Simulation summary

Formula & Space group & Method & Remark & Result \\
\hline
Cu$_2$ZnO$_4$ & I4$_1$/amd & PET-OMat-S (machine-learned potential) & - & unit cell volume 323.7 Å³; number of formula units Z 4 \\
ScCrS$_3$ & C2 & r2SCAN meta-GGA & - & unit cell volume 383.8 Å³; number of formula units Z 4; volume per atom 19.19 Å³ \\
bismuth dioxide (BiO$_2$) & C2/c & r2SCAN meta-GGA & - & unit-cell volume 343.0 Å³; number of atoms in the cell 24 \\
Cs$_2$SnSe$_3$ & C2/m & r2SCAN+rVV10 & - & volume of the unit cell 943.0 Å³; number of atoms in the cell 24; volume per atom 39.29 Å³ \\
low quartz (silica) & - & non-SCC DFTB (tight binding) & - & unit-cell volume (9 atoms) 110.6 Å³ \\
SrCaPd$_2$Ge$_2$ & P2$_1$ & r2SCAN meta-GGA & - & cell volume V (12 atoms) 280.9 Å³ \\
Ir4GeSi & P4mm & r2SCAN+rVV10 & - & unit cell volume 87.52 Å³; number of formula units Z 1 \\
ZnAlNSe & R3m & r2SCAN+SOC & - & volume of the conventional unit cell (hexagonal axes, 12 atoms) 186.8 Å³ \\
SnS$_3$ & P4/nmm & r2SCAN-L & - & unit cell volume (Z = 2) 174.9 Å³ \\
HfSi$_3$C$_4$ & P$\bar{4}$m2 & DFT (PBEsol) & - & cell volume V (8 atoms) 92.72 Å³ \\
AgHfPO$_5$ & C2/c & HSE06 hybrid DFT & - & conventional cell volume (32 atoms) 421.3 Å³; volume per atom 13.16 Å³ \\
hcp magnesium & P6$_3$/mmc & RPBE & - & conventional cell volume 47.17 Å³; number of atoms in the cell 2 \\
wurtzite SiGe & P63mc & DFT (PBEsol) & - & cell volume V 84.82 Å³; number of atoms in the cell 4 \\
Mg$_3$Pd$_2$Ag$_3$ & P$\bar{6}$2m & SevenNet-0 (machine-learned potential) & - & unit cell volume (8 atoms) 143.3 Å³ \\
Li$_2$TiN$_2$ & P$\bar{3}$m1 & r2SCAN+D3(BJ)-ATM & - & volume of the conventional unit cell 43.11 Å³; number of atoms in the cell 5; volume per atom 8.621 Å³ \\
NbW2MoS8 & Pmm2 & GFN1-xTB (tight binding) & - & unit cell volume 203.5 Å³; number of formula units Z 1 \\
KNaSi2O5 & P21/c & r2SCAN meta-GGA & - & unit cell volume 487.4 Å³; number of formula units Z 4 \\
RbZn$_2$AsSe & I$\bar{4}$m2 & BLYP & - & volume of the conventional unit cell (10 atoms) 318.2 Å³ \\
Cd$_4$ZnS$_2$Te$_3$ & R3m & PET-MAD-S 1.6 (machine-learned potential) & - & unit cell volume (hexagonal axes) 890.1 Å³; number of formula units Z 3; volume per atom 29.67 Å³ \\
WCo$_4$Rh$_4$ & Cm & MACE-MPA-0 (machine-learned potential) & - & volume of the unit cell 234.9 Å³; number of formula units Z 2; volume per atom 13.05 Å³ \\
hcp silver & - & PET-OMAD-S (machine-learned potential) & - & unit-cell volume (2 atoms) 33.28 Å³; volume per atom 16.64 Å³ \\
Ag$_2$ZnGa$_2$ & P$\bar{3}$m1 & r2SCAN meta-GGA & - & unit cell volume 89.57 Å³; number of atoms in the cell 5 \\
NbVN & P4/nmm & DFT (PBEsol) & - & unit cell volume (6 atoms) 68.49 Å³ \\
TlZnCl$_4$ & P$\bar{3}$ & r2SCAN meta-GGA & - & cell volume V (12 atoms) 318.0 Å³ \\
tetragonal scheelite bismuth vanadate & - & r2SCAN meta-GGA & - & unit cell volume 304.5 Å³; number of atoms in the cell 24 \\
VZrS$_2$Te$_2$ & P$\bar{6}$m2 & rVV10 & - & cell volume V 138.3 Å³; number of atoms in the cell 6 \\
SmBiO & P4/nmm & r2SCAN meta-GGA & - & unit-cell volume 136.7 Å³; number of formula units Z 2; volume per atom 22.79 Å³ \\
CaLaCuGaO$_5$ & Cm & r2SCAN meta-GGA & - & unit cell volume (Z = 4) 468.7 Å³ \\
iron (Fe) & Fm$\bar{3}$m & DFT (PBEsol) & doubtful & unit cell volume 40.04 Å³; number of atoms in the cell 4 \\
Au$_3$SbSe$_4$ & P$\bar{4}$3m & DFT-LDA & - & unit cell volume 177.7 Å³; number of atoms in the cell 8 \\
Nb$_5$Al$_2$C$_2$N & R$\bar{3}$m & PET-OMat-S (machine-learned potential) & - & unit cell volume (hexagonal axes) 421.1 Å³; number of atoms in the cell 30 \\
Mg$_2$La$_4$HgSn & Pmmm & HISS & - & volume of the unit cell 247.5 Å³; number of formula units Z 1; volume per atom 30.94 Å³ \\